Calculated properties

At the r²SCAN level, Na2Zn3SnAs4 [Cm] shows a unit cell volume (Z = 2) of 450.2 Å³ and a volume per atom of 22.51 Å³.

According to PBEsol, ThC [#164] has a unit cell volume (10 atoms) of 183.1 Å³.